Calculated properties

Q: What does r²SCAN give for hexagonal hafnium iron germanide (HfFe6Ge6) [P6/mmm, hexagonal]?
A: The D(EF) is 0.22 per eV per atom.

Q: What does PET-OMat-S (machine-learned potential) give for HfVSi2O7 [C2]?
A: The GH is 72.11 GPa, the VRH-averaged elastic modulus E is 186.3 GPa, the Poisson's ratio from the Hill-averaged bulk and shear moduli is 0.292, the polycrystalline longitudinal sound velocity is 7.011 km/s, the transverse elastic wave velocity in the polycrystal is 3.801 km/s and the θD from the mean sound velocity is 551.1 K.

Task: estimate the r²SCAN result for tetragonal B2CoN2RhY2 [P-4m2, tetragonal].
Answer: EFG Vzz (Rh) 11.8 ×10²¹ V/m², asymmetry parameter η of the Rh EFG tensor 0.00, EFG Vzz (B) -0.90 ×10²¹ V/m², asymmetry parameter η of the B EFG tensor 0.15, B quadrupolar coupling magnitude 0.884 MHz and highest NQR transition frequency for B 0.444 MHz

Task: estimate the HSE12 result for tetragonal Ca2ClCrO3 [P4/nmm, tetragonal].
Answer: net magnetization 0.4 μ_B/atom

Q: What does r²SCAN give for tetragonal holmium rhodium germanide (HoRh2Ge2) [I4/mmm, tetragonal]?
A: The distance between the nearest rhodium and germanium atoms is 2.44 Å and the distance between the nearest holmium and germanium atoms is 3.15 Å.

Task: estimate the HSE06 result for a (01-12) slab of glaserite-type K3O8V2Y (terminated by O over KO, from the bulk band edges).
Answer: surface IP 7.5 eV

Task: estimate the HSE06 result for Pt4Pd3Al [Fmmm].
Answer: electronic density of states near the Fermi level (within about 0.4 eV) 0.720 states/eV per atom

Q: What does r²SCAN give for monoclinic CaH2O12P4 [P2_1/c, monoclinic]?
A: The ε_inf is 2.33, the lattice contribution to the static dielectric constant is 2.80, the optical refractive index is 1.53, the Δn is 0.030, the R (below Eg) is 0.043 and the electronic dipole polarizability is 17.9 Å³ per formula unit.

Q: What does r²SCAN+rVV10 shifted to the HSE06 gap give for monoclinic SiCH2Cl3 [P2_1/c, monoclinic]?
A: The n (λ = 589 nm, E nearly ⊥ ab) is 1.68, the refractive index nb at 589 nm is 1.68 and the 589 nm refractive index along an indicatrix axis inclined at 6° to a is 1.71.

Task: estimate the r²SCAN result for TiMo2C2 [P-3m1].
Answer: shear modulus of elasticity 139 GPa and E 359 GPa

Q: What does r²SCAN give for tetragonal cesium rubidium silver fluoride (Cs2RbAg2F7) [I4/mmm, tetragonal]?
A: The luminous transmittance of a 10 nm thick film is 97 %, the width of the energy range where the principal components of Re ε differ in sign is 0.37 eV and the interband ε2 averaged over 800–2500 nm is 6.4.

Task: estimate the HSE06 result for a Na_i center in a-Al0.25Hf0.125O0.625 (⟨…⟩ over sites) (remark: this method missed its lab check; a learned potential made the glass; only 3 of 6 sites gave a value).
Answer: Et − EV, vertical transition 0 → +1 3.43 eV and vertical transition level (0 → +1), depth below the conduction band minimum 2.36 eV

Task: estimate the HSE06 result for rhombohedral calcium bismuth iron oxide (CaBi2FeO6) [R3, rhombohedral].
Answer: computed direct band gap 1.13 eV and computed electronic band gap Eg with SOC included 1.06 eV

Q: What does r²SCAN+rVV10 give for triclinic C17H13NO3 [P-1, triclinic]?
A: The energy above the ground-state hull is 225 meV/atom, the E_coh is 5.28 eV atom⁻¹ and the mass density is 1.47 g/cm^3.

Task: estimate the r²SCAN result for orthorhombic intermetallic YbZn2 [Imma, orthorhombic].
Answer: computed electronic band gap Eg with SOC included 0.00 eV

Q: What does r²SCAN give for orthorhombic intermetallic YCu2Zn5 [Immm, orthorhombic]?
A: The C_abs/V of a small sphere in water (400–700 nm) is 21 μm²/μm³ and the C_abs/V of a small sphere in water (700–1350 nm) is 2.7 μm²/μm³.